Calculated properties

Calculations on HgCd6Se7 in R3m with Stillinger-Weber (force field) yield a conventional cell volume (hexagonal axes) of 1165 Å³ and a number of atoms in the cell of 42.

Calculations on Co2NiB in Pnma with PBEsol yield a unit cell volume of 144.7 Å³, a number of formula units Z of 4 and a volume per atom of 9.041 Å³.

Calculations on GaAlPt2Ca in P4/nmm with r2SCAN yield a conventional cell volume of 184.8 Å³ and a number of atoms in the cell of 10.

With PET-MAD-S 1.6 (machine-learned potential), we obtain for Y2O3 in Pbcn a volume of the conventional unit cell of 282.4 Å³ and a number of formula units Z of 4.

Calculations on TiGe2SiO8 in Cmmm with r2SCAN yield a unit cell volume (24 atoms) of 221.4 Å³.

With r2SCAN, we obtain for Sc2Si2O7 in P21/c a volume of the conventional unit cell (Z = 4) of 513.0 Å³.

With PBEsol, we obtain for InAl2GaAsSb3 in Pm a cell volume (8 atoms) of 228.9 Å³.

With HSE06, we obtain for Ta16Mg7AsO48 in Fmmm a cell volume of 3300 Å³ and a number of formula units Z of 4.